DFT results

Formula	Space group	Functional	Theoretical band gap E_g [eV]
KLiS	P4/nmm	r2SCAN+rVV10	3.75